Calculated properties

* PbZn3Se2STe (Cm): r2SCAN conventional cell volume 413.3 Å³, number of formula units Z 2
* Nb1 O8 Sc2 Ta1 (P2): r2SCAN conventional cell volume 139.7 Å³, number of formula units Z 1, volume per atom 11.64 Å³
* B1 Ga1 Mn1 (Cmcm): r2SCAN conventional cell volume (12 atoms) 131.3 Å³, volume per atom 10.94 Å³
* Al1 H1 Ti3 (Pm-3m): r2SCAN conventional cell volume (Z = 1) 67.15 Å³
* Re2 S3 Se1 (P3m1): PBE+D3(BJ) conventional cell volume 103.9 Å³, number of atoms in the cell 6
* InSc2BN4 (P3m1): r2SCAN conventional cell volume 103.2 Å³, number of atoms in the cell 8
* PdSO4 (C2/c): r2SCAN conventional cell volume 340.8 Å³, number of formula units Z 4
* CuC4H4O4·H2O (Pmn21): r2SCAN+rVV10 conventional cell volume (Z = 2) 278.7 Å³, volume per atom 8.710 Å³
* Ag1 Au3 Cu2 (P4/mmm): PBEsol conventional cell volume (Z = 1) 90.41 Å³
* SnGe (Imm2): PBE conventional cell volume (12 atoms) 359.2 Å³
* Ca2 Cu2 Ge3 (Cmcm): r2SCAN conventional cell volume 528.6 Å³, number of atoms in the cell 28
* SrAg2MnV2O8 (C2/c): r2SCAN+U conventional cell volume 754.9 Å³, number of atoms in the cell 56, volume per atom 13.48 Å³